Within HSE, the (10-1) surface of M'-YTaO4 (P2/c) (ending in O over O and YTa, from the bulk band edges) is found to have a surface ionization energy of 8.08 eV.
Within GGA-PBEsol, Zr4Pd2O (Fd-3m) is found to have an energy of formation of -1.23 eV/atom.